{"formula": "KRbU2O6", "sg": "Fm-3m", "case": "+2% uniaxial strain along [111]", "xc": "LDA+U", "largest on-site spin moment [μ_B]": 0.854, "strain energy per atom [meV per atom]": 2.661, "longitudinal stress in uniaxial tension (+) or compression (−) [GPa]": 2.727}
{"formula": "La2CuAlO6", "sg": "R-3, no. 148", "xc": "r²SCAN+U", "calculated smallest direct gap [eV]": 1.29}
{"formula": "La5Co19", "sg": "R-3m, no. 166", "xc": "r2SCAN meta-GGA", "number of electrons in occupied 5d states per La atom": 2.6, "EF-referenced center of mass of the occupied La 5d partial DOS [eV]": -2.72, "number of electrons in occupied 4f states per La atom": 0.2, "EF-referenced center of mass of the occupied La 4f partial DOS [eV]": -1.80, "number of electrons in occupied 3d states per Co atom": 7.8, "EF-referenced center of mass of the occupied Co 3d partial DOS [eV]": -2.52}
{"formula": "Sr2Eu2SnF10", "sg": "I4/mmm, no. 139", "xc": "r2SCAN meta-GGA", "ΔEf [eV per atom]": -3.79}
{"formula": "C12H8FeN10", "sg": "C2/m, no. 12", "xc": "r²SCAN + SOC", "thermoelectric power of the undoped crystal along its lowest-resistivity direction at 900 K [uV/K]": 948, "intrinsic Seebeck coefficient along the second most conductive axis at 900 K [uV/K]": -897, "S (undoped, third-best conducting axis, 900 K) [uV/K]": -571}
{"formula": "Cu3SbSe4", "sg": "Pmm2, no. 25", "xc": "HSE06 hybrid DFT", "DOS near EF (about ±0.4 eV) [states/eV per atom]": 0.343}
{"formula": "VRh3", "sg": "Pm-3m, no. 221", "case": "(111) plane strained biaxially by +1.6%", "xc": "HSE06 hybrid DFT", "DOS near EF (about ±0.2 eV) [states/eV per atom]": 0.377, "average Fermi velocity [10⁵ m/s]": 7.204}
{"formula": "HgGa4Sb4Te", "sg": "R3m, no. 160", "case": "temperature: 300", "xc": "Boltzmann equation in PET-MAD, on a structure that the potential relaxed and DFT didn't", "orientationally averaged κph at T = 300 K from the BTE with MLIP force constants [W/mK]": 4.49, "κph at 300 K along the most thermally conductive direction, from the BTE using a machine learning potential (MLP) [W/mK]": 5.58, "lattice contribution to the thermal conductivity at 300 K, minimized over direction (Boltzmann equation, ML interatomic potential) [W/mK]": 2.32, "κL anisotropy (max/min) at 300 K from the phonon BTE with an ML potential": 2.40, "κL,avg (300 K, isotopically pure, BTE, MLIP) [W/mK]": 4.55, "MLIP-predicted mean relative line width of the phonon modes at 300 K from the Peierls-Boltzmann equation [%]": 1.60}